Simulation summary

At the r²SCAN level, Pb6In2Ba (Immm) shows a unit cell volume of 583.0 Å³ and a number of atoms in the cell of 18.
At the SevenNet-l3i5 (machine-learned potential) level, ordered Sn2ZnS1.5Se1.5 (C2/m) shows a unit cell volume (24 atoms) of 573.2 Å³ and a volume per atom of 23.88 Å³.
At the DFT-LDA level, ordered Ga0.5Al0.5P (P2_1/m) shows a unit cell volume (8 atoms) of 161.2 Å³.
According to AM05, TaW4N5 (Amm2) has a unit cell volume (20 atoms) of 201.8 Å³.
At the r²SCAN level, PtErGe (Pnma) shows a unit cell volume (Z = 4) of 226.4 Å³.
At the r²SCAN level, Al3CoRu2 (P4/mmm) shows a unit cell volume (Z = 1) of 76.02 Å³ and a volume per atom of 12.67 Å³.
According to r²SCAN, ZrCuTlTe3 (Cmcm) has a unit cell volume (24 atoms) of 692.4 Å³ and a volume per atom of 28.85 Å³.
At the DFT-LDA level, Ge2CuS3 (P-3m1) shows a unit cell volume (6 atoms) of 99.89 Å³.
At the MACE-MPA-0 (machine-learned potential) level, GeSiO4 (P312) shows a unit cell volume of 206.6 Å³ and a number of formula units Z of 2.
According to r2SCAN+U, FeAl2BO6 (Pmn21) has a unit cell volume of 176.0 Å³ and a number of formula units Z of 2.
At the DFT-LDA level, CoIr (R-3m) shows a unit cell volume (hexagonal axes, 6 atoms) of 72.79 Å³ and a volume per atom of 12.13 Å³.
At the GGA-PBEsol level, Mg2TaN3 (Cmc21) shows a unit cell volume of 314.9 Å³ and a number of atoms in the cell of 24.
At the LAK level, CaPb2SbBr2Cl (P4/mmm) shows a unit cell volume (7 atoms) of 250.4 Å³.
At the DFT-LDA level, rock-salt CaO (Fm-3m) shows a unit cell volume (Z = 4) of 105.2 Å³ and a volume per atom of 13.14 Å³.
At the GGA-PBE level, LiCs4SiO4 (P-1) shows a unit cell volume (Z = 2) of 816.0 Å³.
At the PET-OMat-S (machine-learned potential) level, PtAg2Sr (Cmcm) shows a unit cell volume (Z = 4) of 364.6 Å³ and a volume per atom of 22.79 Å³.
According to r2SCAN+U, Mn3CoMgO8 (R-3m) has a unit cell volume (hexagonal axes, 39 atoms) of 427.4 Å³.
According to MACE-MPA-0 (machine-learned potential), SnAg (P6/mmm) has a unit cell volume (6 atoms) of 147.9 Å³.
At the r²SCAN level, GaAgY (P6_3/mmc) shows a unit cell volume (Z = 2) of 126.8 Å³.
According to r2SCAN+rVV10, ScLaTe6 (Pmmn) has a unit cell volume (Z = 2) of 484.0 Å³.
At the r²SCAN level, AlGaTi4N2 (P-6m2) shows a unit cell volume of 103.8 Å³, a number of formula units Z of 1 and a volume per atom of 12.98 Å³.
At the GGA-PBEsol level, Ni2Pd7Te (P-3) shows a unit cell volume of 433.5 Å³, a number of atoms in the cell of 30 and a volume per atom of 14.45 Å³.
According to MACE-MPA-0 (machine-learned potential), V3Mo5 (Cmmm) has a unit cell volume of 238.0 Å³ and a number of atoms in the cell of 16.
According to HISS, ErKTe2 (R-3m) has a unit cell volume (hexagonal axes, Z = 3) of 423.6 Å³ and a volume per atom of 35.30 Å³.